At the CHGNet 0.3.0 (machine-learned potential) level, orthorhombic cobalt (space group Fmmm) (remark: not the ground state) shows a unit-cell volume of 43.94 Å³ and a number of atoms in the cell of 4. According to LAK, orthorhombic LiSrP (space group Pnma) has a unit cell volume of 263.0 Å³ and a number of formula units Z of 4. At the r2SCAN+D3(BJ)+SOC level, hexagonal TaNb$_7$N$_8$ (space group P-6m2) shows a unit cell volume of 168.5 Å³ and a number of formula units Z of 1. At the DFT (PBE) level, Fe2Co4PbSi (space group R-3m) shows a cell volume (hexagonal axes) of 305.2 Å³ and a number of formula units Z of 3. At the DFT (PBE) level, monoclinic Zn$_6$SSe$_5$ (space group Cm) shows a cell volume of 552.1 Å³ and a number of formula units Z of 2. According to DFT (PBEsol), trigonal BaCa$_2$SrNb$_2$O$_9$ (space group P-3m1) has a volume of the unit cell of 231.8 Å³, a number of formula units Z of 1 and a volume per atom of 15.45 Å³. At the N12 level, tetragonal Ni$_5$CuAl$_4$ (space group P4/mmm) shows a unit cell volume (10 atoms) of 114.3 Å³. According to DFT (r2SCAN), TlCuFeSe2 (space group I-4m2) has a unit cell volume (10 atoms) of 222.1 Å³. At the r2SCAN+rVV10 level, SrLa2Se4 (space group I-42d) shows a cell volume V of 759.6 Å³ and a number of formula units Z of 4. According to r2SCAN+rVV10, SnNb2O7 (space group Pnna) has a unit cell volume of 479.6 Å³, a number of formula units Z of 4 and a volume per atom of 11.99 Å³. At the DFT (PBEsol) level, Ag8In2Sn (space group C2/m) shows a volume of the conventional unit cell of 397.4 Å³ and a number of atoms in the cell of 22. At the r2SCAN+rVV10 level, tetragonal SrCaCl$_2$F$_2$ (space group P4/nmm) shows a volume of the conventional unit cell (12 atoms) of 217.4 Å³. At the MACE-MPA-0 (machine-learned potential) level, cubic Nb$_6$CdIn (space group Pm-3) shows a volume of the conventional unit cell (8 atoms) of 150.0 Å³. According to r2SCAN+rVV10, monoclinic Cu(C$_5$H$_3$O$_2$N$_2$)(N$_3$) (space group C2/c) has a unit-cell volume (128 atoms) of 1400 Å³ and a volume per atom of 10.94 Å³. According to r2SCAN+rVV10, orthorhombic K$_2$CaCdSb$_2$ (space group Pmc2$_1$) has a cell volume of 376.2 Å³ and a number of formula units Z of 2. According to DFT (PBEsol), ZrNi2Ge (space group P63/mmc) has a unit-cell volume (8 atoms) of 112.2 Å³. According to PET-MAD-S 1.6+D3(BJ) (machine-learned potential), monoclinic C$_4$H$_9$NO$_4$Se (space group Pc) has a unit cell volume (38 atoms) of 364.4 Å³. At the r2SCAN+rVV10 level, orthorhombic Ba$_5$Sb$_3$P (space group Cmc2$_1$) shows a volume of the conventional unit cell (36 atoms) of 1398 Å³ and a volume per atom of 38.85 Å³. According to DFT (LDA), half-Heusler ZrIrAs has a unit cell volume (12 atoms) of 220.2 Å³. According to BEEF-vdW, rock-salt thorium monosulfide has a volume of the conventional unit cell of 188.6 Å³ and a number of formula units Z of 4. At the r2SCAN+rVV10 level, hexagonal Ni$_3$GeS$_5$ (space group P6$_3$mc) shows a cell volume of 1203 Å³ and a number of formula units Z of 8. At the DFT (PBEsol) level, Be2SeTe (space group P-4m2) shows a unit cell volume of 77.52 Å³ and a number of atoms in the cell of 4. At the DFT (LDA) level, tetragonal TiNiSi$_2$ (space group P4/mmm) shows a unit cell volume of 48.43 Å³ and a number of formula units Z of 1. According to DFT (r2SCAN), orthorhombic strontium thioaluminate (space group Cccm) has a cell volume (28 atoms) of 795.5 Å³. According to DFT (r2SCAN), tetragonal MoCoRu$_2$ (space group P4/mmm) has a volume of the unit cell (4 atoms) of 53.04 Å³. At the DFT (r2SCAN) level, monoclinic BaTe$_3$O$_8$ (space group C2/c) shows a unit-cell volume of 763.2 Å³ and a number of formula units Z of 4. At the DFT (r2SCAN) level, orthorhombic Sc$_3$SiS$_2$ (space group Immm) shows a unit cell volume of 224.4 Å³, a number of atoms in the cell of 12 and a volume per atom of 18.70 Å³. According to MACE-MPA-0 (machine-learned potential), rhombohedral SrNiCuZn (space group R3m) has a unit cell volume (hexagonal axes, 12 atoms) of 250.1 Å³. At the MEAM (force field) level, trigonal Fe$_7$Al$_2$ (space group P-3m1) shows a conventional cell volume of 107.7 Å³ and a number of formula units Z of 1. According to DFT (r2SCAN), tetragonal Ru$_5$Pt$_4$ (space group I4/mmm) has a unit cell volume (18 atoms) of 256.7 Å³. At the r2SCAN+SOC level, orthorhombic TiTa (space group Cmmm) shows a cell volume V of 70.06 Å³ and a number of formula units Z of 2. According to DFT (PBEsol), monoclinic SrBa$_2$YTe$_4$ (space group P2/m) has a volume of the unit cell (Z = 1) of 287.5 Å³.